Simulation summary

compound; symmetry; functional; result
alpha-Sn; Fd-3m; r2SCAN, at 300 K with vibrations; unit cell volume (8 atoms) 285.0 Å³
Th2MoO12P2; C2/c; r2SCAN+U; "unit cell volume 1370 Å³; number of formula units Z 4"
Al3P2As; C2/c; GFN1-xTB (tight binding); "volume of the conventional unit cell 406.0 Å³; number of formula units Z 4; volume per atom 16.92 Å³"
NiY; Pm-3m; r2SCAN+rVV10; cell volume V (2 atoms) 37.70 Å³
ZrCdSr2S5; Cmc2_1; r2SCAN; unit-cell volume (Z = 4) 866.2 Å³
NbTi3C2N2; P4mm; SCAN; "unit cell volume 80.97 Å³; number of formula units Z 1"
Ni6FeO8; R-3m; PBE+U; cell volume V (hexagonal axes, 45 atoms) 446.8 Å³
Ni2Fe5Mn; Pmmm; vdW-DF2; volume of the unit cell (Z = 1) 99.88 Å³
ZrOS; P213; PBE; "unit cell volume 189.5 Å³; number of atoms in the cell 12"
Cd7S3Te4; R3m; MACE-MPA-0 (machine-learned potential); "conventional cell volume (hexagonal axes) 1350 Å³; number of atoms in the cell 42"
Au2Li7N3; R-3m; PBE; "volume of the unit cell (hexagonal axes) 424.6 Å³; number of formula units Z 3"
Ga2CaGe; Pnma; r2SCAN; unit cell volume (16 atoms) 339.5 Å³
Zr2LaNaO6; Fm-3m; LDA; "cell volume V 539.8 Å³; number of atoms in the cell 40"
SnCdO2; P2_1/m; vdW-DF-cx; unit cell volume (8 atoms) 136.5 Å³
ordered Hf0.5Ti0.5Zn; P4mm; HSE06; "cell volume V 68.57 Å³; number of atoms in the cell 4"
AlZn3Sc2; Cm; SG4; cell volume (Z = 2) 206.0 Å³
Mo2O3; R-3c; r2SCAN+U; "unit cell volume (hexagonal axes) 361.2 Å³; number of formula units Z 6; volume per atom 12.04 Å³"
MnBiO3; Pna2_1; r2SCAN; "cell volume (20 atoms) 243.2 Å³; volume per atom 12.16 Å³"
SnCuY; P6_3mc; HISS+SOC; "volume of the unit cell 129.3 Å³; number of atoms in the cell 6; volume per atom 21.55 Å³"
L12 AlCu3; -; LDA+SOC; "unit-cell volume 46.25 Å³; number of formula units Z 1"
Ga3SeS2; Cm; r2SCAN+D3(BJ); "unit cell volume 542.7 Å³; number of atoms in the cell 24"
La4Bi2S9; Pnma; r2SCAN+rVV10; "volume of the conventional unit cell (60 atoms) 1479 Å³; volume per atom 24.65 Å³"
Ag3Ge; Pm-3m; HSE06; "cell volume (Z = 1) 70.50 Å³; volume per atom 17.62 Å³"
RhNb2Si2; C2/m; r2SCAN; "unit cell volume 302.4 Å³; number of formula units Z 4"